Q: What does DFT (r2SCAN) give for La8Ga2Bi in C2/m?
A: The unscreened Drude plasma energy is 2.19 eV, the minimum unscreened plasma energy over polarizations is 1.94 eV, the lowest plasmon frequency is 10.31 eV, the −Re(ε)/Im(ε) at a wavelength of 633 nm is 0.33, the opaque-surface solar absorptance α_sol is 37 % and the daylight transmittance of a 10 nm film is 21 %.

Task: estimate the HSE06 + spin-orbit coupling result for BaCaAs2 in P-6m2.
Answer: electrical conductivity per relaxation time σ/τ of the undoped material at 300 K 0.00030 ×10¹⁸ per Ω m s, electrical conductivity per relaxation time σ/τ of the undoped material at 600 K 0.058 ×10¹⁸ per Ω m s and electrical conductivity per relaxation time σ/τ of the undoped material at 900 K 0.45 ×10¹⁸ per Ω m s

Q: What does DFT (r2SCAN) give for Rh2Sn5 in C2/c?
A: The plasma frequency is 3.89 eV, the rms Fermi velocity ⟨v_F²⟩^(1/2) is 5.42 ×10⁵ m/s, the ρλ is 19.5 ×10⁻¹⁶ Ω m², the plasma frequency along the direction where it is lowest is 3.21 eV, the max. plasma freq. is 4.67 eV and the ρ × λ (best axis) is 14.6 ×10⁻¹⁶ Ω m².

Q: What does r2SCAN+rVV10 give for I4/mmm Gd2BiO2(101) on Pmc21 AlGaN2(100) [wurtzite (11-20)]?
A: The minimum interfacial distance is 1.76 Å and the interface dipole is -1.29 eV.

Q: What does DFT (r2SCAN) give for the La6Sn3O2 (103) surface in I4/mmm (outermost layer Sn, subsurface 2 La)?
A: The average surface stress (f_xx + f_yy)/2 (positive in tension) is 1.2 N/m.

Q: What does DFT (r2SCAN) give for AlTi7N8 in Fm-3m?
A: The interband part of Im ε(ω) at a photon energy of 3 eV is 2.8 and the interband part of Im ε(ω) at a photon energy of 5 eV is 5.6.

Task: estimate the DFT (r2SCAN) result for HfTiCSb in P6_3mc.
Answer: dip position in the reflection spectrum 440 nm and reflectance at the dip 39 %

Q: What does hybrid DFT (HSE06) give for LiCu2AgZrSe4 in P-42m ([001], [100] shear strain component = +3%)?
A: The calculated energy band gap is 2.44 eV.

Task: estimate the DFT (r2SCAN) result for Ru2AuAl3 in Cmmm.
Answer: lowest Γ-point phonon frequency excluding acoustic modes (imaginary reported as negative) 104.1 1/cm

Task: estimate the DFT (r2SCAN) result for a-HfO2 with a crystalline Hf3TaN4 overlayer (remark: a learned potential made the glass).
Answer: work function of the separated electrode 4.358 eV and work of separation with slabs frozen at the interface geometry 1.027 J/m^2

Q: What does r2SCAN+rVV10 give for La2(C3H2O6)3·6H2O in R32?
A: The mean La on-site force constant is 239 N/m, the mean H on-site force constant is 245 N/m, the mean C on-site force constant is 819 N/m and the mean O on-site force constant is 476 N/m.

Q: What does DFT (r2SCAN) give for Ca3PtCu in Pmmn?
A: The volume-normalized absorption cross section of a small nanosphere in water (400–700 nm) is 35 μm²/μm³ and the volume-normalized absorption cross section of a small nanosphere in water (700–1350 nm) is 7.2 μm²/μm³.

Task: estimate the DFT (r2SCAN) result for Nb6Mo3Ru in P2_1/m.
Answer: minimum niobium–ruthenium bond distance d_min 2.74 Å, minimum niobium–molybdenum bond distance d_min 2.75 Å and Nb–Nb nearest-neighbor distance 2.79 Å

Q: What does DFT (r2SCAN) give for Pt5AgSi in P4/mmm?
A: The volume-normalized absorption cross section of a small nanosphere in water (400–700 nm) is 17 μm²/μm³ and the volume-normalized absorption cross section of a small nanosphere in water (700–1350 nm) is 4.4 μm²/μm³.

Task: estimate the r2SCAN+rVV10 result for Ba5As2O2 in Fmmm.
Answer: electron effective mass along c 0.32 m_0, m_e* along a 0.35 m_0 and conduction-band effective mass along b 0.45 m_0

Q: What does DFT (r2SCAN) give for AgWSbO6 in P-31c?
A: The vibrational Helmholtz free energy at 50 K is 66 meV/atom, the vibrational Helmholtz free energy at 100 K is 63 meV/atom, the vibrational Helmholtz free energy at 200 K is 50 meV/atom, the vibrational Helmholtz free energy at 298 K is 30 meV/atom, the vibrational Helmholtz free energy at 600 K is -68 meV/atom and the vibrational Helmholtz free energy at 1000 K is -252 meV/atom.

Task: estimate the hybrid DFT (HSE06) result for C25H32F6NO2PRu in P1.
Answer: calculated energy band gap 4.22 eV

Task: estimate the hybrid DFT (HSE06) result for Cd4OS3 in I-42m.
Answer: calculated energy band gap 1.59 eV

Q: What does r2SCAN+rVV10 with HSE06 band edges give for a substitutional Sn impurity at the In site (SnIn) in Ba4In2Te2Se5 in P4/mbm (at the allowed chemical potentials that minimize its formation energy)?
A: The E_f(q = +1, E_F = E_VBM) is -0.86 eV, the E_f(q = 0, E_F = E_VBM) is 0.57 eV and the E_f(q = -1, E_F = E_VBM) is 2.25 eV.

Task: estimate the DFT (PBEsol) result for Nb5Al in Cmmm (remark: without LO-TO splitting).
Answer: highest-frequency Γ mode without LO–TO splitting 319 1/cm

Task: estimate the DFT (PBEsol) result for Tl4Pt2S2TeSe in Cm (on the lattice of Cs4Pt2S2TeSe).
Answer: lowest Γ-point phonon frequency excluding acoustic modes (imaginary reported as negative) 11.94 1/cm

Task: estimate the r2SCAN+rVV10 with HSE06 band edges result for a substitutional Se impurity at the P site (SeP) in germanium diphosphide (GeP2) in Pbam (4g position, fractional coordinates 0.16, 0.3, 0, growth environment where the defect forms most readily) (remark: further charges may be stable).
Answer: defect formation energy at mid-gap 0.63 eV

Task: estimate the DFT (r2SCAN) result for Nb3V3Rh2 in R32.
Answer: volume-normalized absorption cross section of a small nanosphere in water (400–700 nm) 11 μm²/μm³ and volume-normalized absorption cross section of a small nanosphere in water (700–1350 nm) 2.6 μm²/μm³

Task: estimate the r2SCAN + spin-orbit coupling result for free holes in zinc oxide (ZnO) in R3m (remark: The undoped crystal's own electrons and holes change the coefficient by 10 μV/K or more up to 10¹⁸ per cm³ at 900 K, and the second set's often at heavier doping and lower temperature too. Those values hang on the gap, and on giving electrons and holes the same relaxation time. r2SCAN usually makes a gap too narrow. HSE06 gives these bands a gap of 2.47 eV).
Answer: thermopower S with 1e+18 carriers/cm³ at 900 K 764 uV/K, thermopower S with 1e+19 carriers/cm³ at 900 K 602 uV/K, thermopower S with 1e+20 carriers/cm³ at 900 K 405 uV/K and thermopower S with 1e+21 carriers/cm³ at 900 K 215 uV/K

Task: estimate the r2SCAN+rVV10 result for AlSiTe in R-3m (at 600 K).
Answer: median speed of heat-carrying phonons along the highest-κ direction 2.1 km s⁻¹ and median lifetime of the phonons responsible for heat conduction along the easiest heat-flow direction 23 ps

Task: estimate the DFT (r2SCAN) result for KNb3O6(SeO3)2 in Pbcm.
Answer: effective hole mass parallel to a 2.1 m_0, b-axis hole effective mass 17 m_0 and c-axis hole effective mass 41 m_0

Q: What does r2SCAN+rVV10 give for Ba2PtIn2As3 in P-6m2?
A: The bulk modulus is 59 GPa.

Task: estimate the r2SCAN+rVV10 result for K2HfCl6 in P21/c.
Answer: energy above the convex hull 0.0 meV/atom, cohesive energy of the solid 4.15 eV per atom, ρ_calc 3.17 g/cm^3 and E_form (SOC) -2.323 eV per atom
Measurements on K2HfCl6 (Fm-3m) find a formation enthalpy of -1957 kJ/mol (298 K).

Q: What does DFT (r2SCAN) give for Sr2Ag3In4Ga in P-4m2?
A: The plasma frequency is 5.10 eV, the rms Fermi velocity ⟨v_F²⟩^(1/2) is 7.71 ×10⁵ m/s, the ρλ is 15.1 ×10⁻¹⁶ Ω m², the plasma frequency along the direction where it is lowest is 3.94 eV, the max. plasma freq. is 5.59 eV and the ρ × λ (best axis) is 12.5 ×10⁻¹⁶ Ω m².

Task: estimate the r2SCAN + spin-orbit coupling result for free holes in BaCaSiS4 in P2_1/m.
Answer: (S²σ/τ)_max at T = 300 K 9.8 ×10¹⁰ W/(m K² s), (S²σ/τ)_max at T = 600 K 20 ×10¹⁰ W/(m K² s) and (S²σ/τ)_max at T = 900 K 30 ×10¹⁰ W/(m K² s)

Q: What does r2SCAN0 give for MgAu2SnS4 in P-42m?
A: The calculated minimum direct band gap is 1.467 eV.

Task: estimate the DFT (r2SCAN) result for ordered Hf0.25Zr0.75N in R-3m.
Answer: ρλ along the worst axis 8.54 ×10⁻¹⁶ Ω m²